Computed values

At the DFT-r2SCAN level, Zn2Ga2O5 (space group Cm) shows a compression modulus of 77 GPa. At the r2SCAN+rVV10 level, YScSb2 (space group P4/mmm) shows a N(E_F) with SOC of 0.13 per eV per atom.